Au in Fm-3m was studied in DFT-r2SCAN, where its unit-cell volume equals 70.27 Å³ and its number of atoms in the cell equals 4.

Within PET-OMat-S (machine-learned potential), Se3S5 in I4/mmm, no. 139 is found to have a unit-cell volume (Z = 2) of 309.4 Å³ and a volume per atom of 19.34 Å³.

TlI in Cmcm was studied in DFT-PBEsol, where its unit-cell volume (Z = 4) equals 296.2 Å³ and its volume per atom equals 37.02 Å³.

La2O2(CN2) in P-3m1, no. 164 was studied in DFT-r2SCAN, where its unit-cell volume equals 116.4 Å³, its number of formula units Z equals 1 and its volume per atom equals 16.63 Å³.

Within SevenNet-0 (machine-learned potential), TiTaMn4 in P-3m1, no. 164 is found to have a unit-cell volume (12 atoms) of 155.4 Å³.

CuCoAl2 in P4/mmm, no. 123 was studied in PET-OMat-S (machine-learned potential), where its unit-cell volume equals 49.76 Å³ and its number of atoms in the cell equals 4.

Within vdW-DF3-opt2, AuCu3-type TmPt3 is found to have a unit-cell volume of 66.88 Å³ and a number of atoms in the cell of 4.

Within r2SCAN+D3(BJ), Hf2Sn2S3TeSe4 in Pm, no. 6 is found to have a unit-cell volume of 309.7 Å³ and a number of formula units Z of 1.

Within DFT-PBEsol, PbSbO3 in Fm-3m, no. 225 is found to have a unit-cell volume (Z = 8) of 583.6 Å³.

GeSn2 in P3m1, no. 156 was studied in DFT-r2SCAN, where its unit-cell volume equals 374.0 Å³ and its number of atoms in the cell equals 12.

Within DFT (LDA), Ti6Zn2C in P-62m, no. 189 is found to have a unit-cell volume (Z = 1) of 124.7 Å³ and a volume per atom of 13.85 Å³.

Within DFT-r2SCAN, Ba3Tb2IrO9 in P-3m1, no. 164 is found to have a unit-cell volume of 233.7 Å³ and a number of formula units Z of 1.

Within DFT-r2SCAN, NiCu2Sn4 in C2/m is found to have a unit-cell volume (14 atoms) of 265.3 Å³ and a volume per atom of 18.95 Å³.

InAlN2 in Pna21, no. 33 was studied in PET-OMAD-S (machine-learned potential), where its unit-cell volume equals 203.8 Å³ and its number of formula units Z equals 4.

Cu2GeTe2S in Imm2, no. 44 was studied in r2SCAN+rVV10, where its unit-cell volume equals 280.8 Å³ and its number of atoms in the cell equals 12.

CsAg in Pm-3m was studied in DFT-r2SCAN, where its unit-cell volume equals 87.22 Å³ and its number of atoms in the cell equals 2.

LaY2Ga in P4/mmm was studied in DFT (LDA), where its unit-cell volume (Z = 1) equals 104.4 Å³.

rock-salt HgS in Fm-3m, no. 225 was studied in DFT-PBEsol, where its unit-cell volume (Z = 4) equals 163.2 Å³.

GaAlBSb3 in Cm was studied in DFT-r2SCAN, where its unit-cell volume equals 302.6 Å³ and its number of formula units Z equals 2.

LiCo2Ge in Fm-3m, no. 225 was studied in DFT-r2SCAN, where its unit-cell volume (Z = 4) equals 170.1 Å³.

Within PBEsol+D3(BJ), ZnGeN2 in R3m is found to have a unit-cell volume (hexagonal axes, Z = 3) of 136.0 Å³.

HfZr2S6 in P-31m, no. 162 was studied in HSE06+D3, where its unit-cell volume equals 207.7 Å³, its number of formula units Z equals 1 and its volume per atom equals 23.07 Å³.

Ga6P2As3Sb in P-4m2, no. 115 was studied in DFT-HSE06, where its unit-cell volume (Z = 1) equals 275.7 Å³.

Within vdW-DF2, β-CdTeO3 in Pnma is found to have a unit-cell volume of 1333 Å³ and a number of formula units Z of 16.